According to PBEsol+D3(BJ), C18H10S4 (P-1, No. 2) has a calculated minimum direct band gap of 1.065 eV. At the r2SCAN+U level, Ba3Ti2O6 (I4/mmm, No. 139) shows a bulk modulus B of 97.7 GPa. At the PBEsol level, Cu3In2Ge (P6/mmm) shows a minimum optical phonon frequency ω_min at the Γ point (imaginary modes negative) of 64.59 1/cm. At the r²SCAN level, LaIr (Cmcm, No. 63) shows a volume of 24.0 Å3/atom. According to SevenNet-0 (machine-learned potential), Rb2CsNbS4 (I-42m, No. 121) (remark: doubtful: it relaxed to a cell whose proportions differ from the given one's by over 8%) has a minimum optical phonon frequency ω_min at the Γ point (imaginary modes negative) of 44.80 1/cm. According to r2SCAN+U+rVV10, MgNiBr4 (R-3m) has an EFG tensor eigenvalue V_zz for Mg of -0.035 ×10²¹ V/m², an EFG asymmetry parameter η at the Mg site of 0.00, a magnitude of C_Q(Mg) of 0.171 MHz, a highest-frequency Mg NQR line of 0.051 MHz, an EFG tensor eigenvalue V_zz for Ni of 0.13 ×10²¹ V/m² and an EFG asymmetry parameter η at the Ni site of 0.00. At the r²SCAN level, Zr9C4O2 (P-3c1, No. 165) shows an EFG tensor eigenvalue V_zz for O of -0.54 ×10²¹ V/m², an EFG asymmetry parameter η at the O site of 0.00, a magnitude of C_Q(O) of 0.336 MHz and a highest-frequency O NQR line of 0.101 MHz. At the r²SCAN level, SrAl4O7 (Pmn21) shows a vibrational free energy at 50 K of 84 meV per atom, a vibrational free energy at 100 K of 83 meV per atom, a vibrational free energy at 200 K of 74 meV per atom, a vibrational free energy at 298 K of 60 meV per atom, a vibrational free energy at 600 K of -16 meV per atom and a vibrational free energy at 1000 K of -170 meV per atom. At the r2SCAN, harmonic level, Ti3B4 (Immm) shows a highest r2SCAN phonon frequency of 840 1/cm, a r2SCAN frequency of the softest cell-doubling mode (imaginary shown as negative) of 149 1/cm, a ratio of upper to lower edge energy of the lowest-energy phonon gap with the r2SCAN meta-GGA (taken as 1 if gapless) of 1.27 and a harmonic ρc_v(298 K) from r2SCAN of 2.78 MJ/(m³·K). According to r²SCAN, Hg2C (Fm-3m, No. 225) has an E_form of 1.57 eV atom⁻¹. At the r²SCAN level, CaSbAsO6 (P-31c, No. 163) (for T = 600 K) shows a 50% quantile of the κ_L-weighted phonon frequency distribution for a 100 nm grain size of 99 1/cm and a 90% quantile of the κ_L-weighted phonon frequency distribution for a 100 nm grain size of 300 1/cm. At the HSE06+D3 level, a sheet of Zr2TiSn2Se10 (C2/m) (1 layer) shows an E_vac − E_VBM of 6.21 eV.